| Compound | Space group | Theory | Elongation of the crystal's equilibrium form | Flatness of the equilibrium crystal shape | Relative area of the most exposed facet family in the Wulff construction [%] | Mean surface energy of the equilibrium morphology [J/m²] | Formation energy of a 5 nm nanoparticle [eV per atom] | Wulff shape sphericity Ψ |
|---|---|---|---|---|---|---|---|---|
| Ba3NiO5 | I4/mcm | DFT-r2SCAN | 1.24 | 1 | 63 | 0.66 | -2.149 | 0.92 |